Simulation summary

formula; method; remark; result
Ir(111) on Li2O(111) (antifluorite structure); r²SCAN+rVV10; this method failed a lab check: a work of adhesion's change between two substrates; "separation work 0.810 J/m^2; W_ad (capped at 2γ_metal) 0.809 J/m^2; equilibrium wetting angle θ_eq 136 °"
film of HfGe2(010) (Cmcm) on TiN(100) (Fm-3m); r²SCAN+rVV10; -; "ideal work of separation (W_sep) 1.71 J/m^2; shortest nearest-neighbor distance across the interface 2.12 Å; ΔΦ (HfGe2 relative to TiN) 1.03 eV"
film of LaPd3(100) (Pm-3m) on AlSb(100) (F-43m), lattice match 2; r²SCAN+rVV10; this method failed a lab check: work of separation; ideal work of separation (W_sep) 3.54 J/m^2
P6422 TaSi2(0001) on R-3m Sb(0001); r²SCAN+rVV10; -; "ideal work of separation (W_sep) 1.57 J/m^2; shortest nearest-neighbor distance across the interface 2.58 Å; ΔΦ (TaSi2 relative to Sb) 0.15 eV"